Formula & Space group & Method & Remark & Result \\
\hline
rhombohedral Sb & R$\bar{3}$m, #166 & RPBE & - & unit cell volume (hexagonal axes, 6 atoms) 198.7 Å³ \\
SbBP$_{2}$ & P3m1, #156 & rev-vdW-DF2 & - & unit-cell volume (8 atoms) 152.6 Å³ \\
ZrNb$_{3}$C$_{4}$ & R$\bar{3}$m, #166 & DFT-PBEsol & - & unit cell volume (hexagonal axes) 273.1 Å³; number of formula units Z 3; volume per atom 11.38 Å³ \\
Sr$_{3}$IrN$_{3}$ & P6$_{3}$/m, #176 & DFT-r2SCAN & - & volume of the unit cell 271.5 Å³; number of atoms in the cell 14; volume per atom 19.39 Å³ \\
Sc$_{2}$Se$_{3}$ & P$\bar{3}$1m, #162 & r2SCAN+rVV10 & - & unit cell volume (Z = 2) 239.7 Å³ \\
CaAg$_{3}$Zn$_{2}$ & P6/mmm, #191 & DFT-PBEsol & - & conventional cell volume 113.6 Å³; number of atoms in the cell 6 \\
NaUSe$_{4}$ & R$\bar{3}$m, #166 & SevenNet-l3i5 (machine-learned potential) & doubtful: it relaxed to a cell whose proportions differ from the given one's by over 8% & unit cell volume (hexagonal axes) 475.9 Å³; number of atoms in the cell 18 \\
B$_{4}$N$_{3}$As & Amm2, #38 & DFT (LDA) & - & unit cell volume 121.6 Å³; number of formula units Z 2; volume per atom 7.598 Å³ \\
HfO2 & Pmn21 & DFT-PBEsol & - & unit cell volume 65.45 Å³; number of formula units Z 2 \\
TiRu$_{2}$O$_{6}$ & I4/mmm, #139 & DFT-r2SCAN & - & volume of the unit cell 165.8 Å³; number of formula units Z 2 \\
Li$_{3}$As & P6$_{3}$/mmc, #194 & SCAN & - & conventional cell volume 128.2 Å³; number of atoms in the cell 8 \\
KCoCl$_{4}$ & C2/c, #15 & r2SCAN+rVV10 & - & unit-cell volume 595.2 Å³; number of atoms in the cell 24 \\